Crystal  Space group  Case  Method  Remark  Result
BaY2MgO5  Immm  p-type transport  HSE06 + spin-orbit coupling  -  maximum PF/τ at 300 K 32 ×10¹⁰ W/(m K² s); maximum PF/τ at 600 K 50 ×10¹⁰ W/(m K² s); maximum PF/τ at 900 K 60 ×10¹⁰ W/(m K² s)
B2CS  I-42d  p-type transport  HSE06 + spin-orbit coupling  -  maximum PF/τ at 300 K 8.3 ×10¹⁰ W/(m K² s); maximum PF/τ at 600 K 27 ×10¹⁰ W/(m K² s); maximum PF/τ at 900 K 56 ×10¹⁰ W/(m K² s)
La3NS3  Pnma  conduction electrons  HSE06 + spin-orbit coupling  -  maximum PF/τ at 300 K 3.3 ×10¹⁰ W/(m K² s); maximum PF/τ at 600 K 9.2 ×10¹⁰ W/(m K² s); maximum PF/τ at 900 K 15 ×10¹⁰ W/(m K² s)
hexagonal YGaO3  P6_3cm  conduction electrons  HSE06 + spin-orbit coupling  -  maximum PF/τ at 300 K 2.5 ×10¹⁰ W/(m K² s); maximum PF/τ at 600 K 7.2 ×10¹⁰ W/(m K² s); maximum PF/τ at 900 K 14 ×10¹⁰ W/(m K² s)
Pt2SeS  P-4m2  conduction electrons  r2SCAN + spin-orbit coupling  The undoped crystal's own electrons and holes change the coefficient by 10 μV/K or more up to 10¹⁹ per cm³ at 600 K and up to 10¹⁹ at 900 K, and the second set's often at heavier doping and lower temperature too. Those values hang on the gap, and on giving electrons and holes the same relaxation time. r2SCAN usually makes a gap too narrow. HSE06 gives these bands a gap of 1.38 eV  maximum PF/τ at 300 K 8.0 ×10¹⁰ W/(m K² s); maximum PF/τ at 600 K 28 ×10¹⁰ W/(m K² s); maximum PF/τ at 900 K 54 ×10¹⁰ W/(m K² s)
Ba2SnSbP  P2_1/m  conduction electrons  r2SCAN + spin-orbit coupling  The undoped crystal's own electrons and holes change the coefficient by 10 μV/K or more up to 10¹⁸ per cm³ at 300 K, up to 10¹⁹ at 600 K and up to 10²⁰ at 900 K, and the second set's often at heavier doping and lower temperature too. Those values hang on the gap, and on giving electrons and holes the same relaxation time. r2SCAN usually makes a gap too narrow. HSE06 gives these bands a gap of 0.23 eV  (S²σ/τ)_max at T = 300 K subject to abs(S) ≥ 100 μV/K 2.9 ×10¹⁰ W/(m K² s); (S²σ/τ)_max at T = 600 K subject to abs(S) ≥ 100 μV/K 8.6 ×10¹⁰ W/(m K² s); (S²σ/τ)_max at T = 900 K subject to abs(S) ≥ 100 μV/K 24 ×10¹⁰ W/(m K² s)
kesterite Cu2ZnGeTe4  -  p-type transport  r2SCAN + spin-orbit coupling  The undoped crystal's own electrons and holes change the coefficient by 10 μV/K or more up to 10²⁰ per cm³ at 300 K, up to 10²⁰ at 600 K and up to 10²⁰ at 900 K, and the second set's often at heavier doping and lower temperature too. Those values, of which some even have their sign reversed, hang on the overlap, and on giving electrons and holes the same relaxation time. r2SCAN can close a real gap. HSE06 gives these bands a gap of 0.37 eV  (S²σ/τ)_max at T = 600 K subject to abs(S) ≥ 100 μV/K 13 ×10¹⁰ W/(m K² s); (S²σ/τ)_max at T = 900 K subject to abs(S) ≥ 100 μV/K 36 ×10¹⁰ W/(m K² s)
BaSn2O3  Imma  p-type transport  HSE06 + spin-orbit coupling  -  maximum PF/τ at 300 K 8.1 ×10¹⁰ W/(m K² s); maximum PF/τ at 600 K 20 ×10¹⁰ W/(m K² s); maximum PF/τ at 900 K 32 ×10¹⁰ W/(m K² s)
AgSeF5  Cc  holes  r2SCAN + spin-orbit coupling  The holes are so heavy that they may hop rather than move in bands, which the calculation assumes  maximum PF/τ at 300 K 6.5 ×10¹⁰ W/(m K² s)
KMgP3O9  P-6c2  conduction electrons  r2SCAN + spin-orbit coupling  -  maximum PF/τ at 300 K 3.0 ×10¹⁰ W/(m K² s); maximum PF/τ at 600 K 8.4 ×10¹⁰ W/(m K² s); maximum PF/τ at 900 K 16 ×10¹⁰ W/(m K² s)
zircon-type terbium arsenate  -  conduction electrons  hybrid DFT (HSE06)  -  maximum PF/τ at 300 K 2.7 ×10¹⁰ W/(m K² s); maximum PF/τ at 600 K 7.6 ×10¹⁰ W/(m K² s); maximum PF/τ at 900 K 14 ×10¹⁰ W/(m K² s)
PtGeO4  C2/m  electrons  r2SCAN + spin-orbit coupling  -  maximum PF/τ at 300 K 9.3 ×10¹⁰ W/(m K² s); maximum PF/τ at 600 K 32 ×10¹⁰ W/(m K² s); maximum PF/τ at 900 K 56 ×10¹⁰ W/(m K² s)
rocksalt cadmium sulfide  Fm-3m  p-type transport  r2SCAN + spin-orbit coupling  The undoped crystal's own electrons and holes change the coefficient by 10 μV/K or more up to 10¹⁸ per cm³ at 600 K and up to 10¹⁹ at 900 K, and the second set's often at heavier doping and lower temperature too. Those values, of which some even have their sign reversed, hang on the gap, and on giving electrons and holes the same relaxation time. r2SCAN usually makes a gap too narrow. HSE06 gives these bands a gap of 1.23 eV  maximum PF/τ at 300 K 130 ×10¹⁰ W/(m K² s); maximum PF/τ at 600 K 220 ×10¹⁰ W/(m K² s); maximum PF/τ at 900 K 290 ×10¹⁰ W/(m K² s)
Ba2Pt3O8  C2/m  p-type transport  r2SCAN + spin-orbit coupling  The undoped crystal's own electrons and holes change the coefficient by 10 μV/K or more up to 10¹⁸ per cm³ at 900 K, and the second set's often at heavier doping and lower temperature too. Those values hang on the gap, and on giving electrons and holes the same relaxation time. r2SCAN usually makes a gap too narrow. HSE06 gives these bands a gap of 2.56 eV  maximum PF/τ at 300 K 7.5 ×10¹⁰ W/(m K² s); maximum PF/τ at 600 K 15 ×10¹⁰ W/(m K² s); maximum PF/τ at 900 K 18 ×10¹⁰ W/(m K² s)
AgZn2AlSe4  I-42m  p-type transport  HSE06 + spin-orbit coupling  -  (S²σ/τ)_max at T = 300 K subject to abs(S) ≥ 100 μV/K 9.0 ×10¹⁰ W/(m K² s)
Y3InO6  R-3  p-type transport  HSE06 + spin-orbit coupling  -  maximum PF/τ at 300 K 17 ×10¹⁰ W/(m K² s); maximum PF/τ at 600 K 22 ×10¹⁰ W/(m K² s); maximum PF/τ at 900 K 24 ×10¹⁰ W/(m K² s)